According to r2SCAN+U+rVV10, CeNiBr6 (cerium nickel bromide) in P-31m, #162 has an in-plane (ab) hole effective mass of 2.0 m₀ and a m*h,∥c of 2.0 m₀.
At the r2SCAN level, intermetallic MgAg6Ga5 in C2/m, #12 shows a hyperbolic spectral bandwidth Δ(ħω) of 0.00 eV and an average interband contribution to Im(ε) in the 800–2500 nm range of 59.
At the r2SCAN+U level, V(PO4)(OH) in C2/c shows a Nv at 300 K of 1.6e+21 per cm³, an energy offset ΔE to the next same-spin valence band of 0.04 eV and an E_VBM − E_VBM(opposite spin) of 0.76 eV.
At the r2SCAN with the coupling to phonons level, Ag4Ga in P21/m (spin-orbit: if heavy) shows a Sommerfeld constant from r2SCAN with any spin-orbit coupling correction included of 4.26 mJ/(mol K²).